formula  symmetry  theory  result  observed
Nb-Ni-Ga compound Nb₄NiGa  P4/mcc, no. 124  r2SCAN meta-GGA  net magnetization 0.00 μ_B/atom  -
titanium tin carbide (Ti₅Sn₃C)  P6₃/mcm, no. 193  r2SCAN meta-GGA  net magnetization 0.00 μ_B/atom  -
Cl₄Mg₅Na₄Se₅  Pmn2₁, no. 31  DFT (PBEsol)  net magnetization 0.00 μ_B/atom  -
PtIn2  Fm-3m  r2SCAN meta-GGA  density 10.74 g/cm^3; cohesive energy (E_coh) 4.10 eV per atom; N(EF) 0.366 per eV per atom  density 10.94 g/cm³ (damiaoite)
lanthanum yttrium magnesium oxide (LaYMgO₄)  P4/nmm, no. 129  r2SCAN meta-GGA  density 5.71 g/cm^3; signed distance to the hull of all other phases (positive above) 102 meV/atom; cohesive energy (E_coh) 6.46 eV per atom  -
Zr-Nb-Mo-Al compound Zr₄Nb₅MoAl₂  Amm2, no. 38  r2SCAN meta-GGA  V/N 19.3 A^3/atom  -
Gd2Ga3Ge  P-6m2  r2SCAN meta-GGA  rigidity modulus 55 GPa; Young's modulus 135 GPa  -
palladium beryllium silicide (PdBeSi₃)  P-4m2, no. 115  r2SCAN meta-GGA  density 4.02 g/cm^3; signed distance to the hull of all other phases (positive above) 389 meV/atom; cohesive energy (E_coh) 4.23 eV per atom; N(EF) 0.37 per eV per atom  -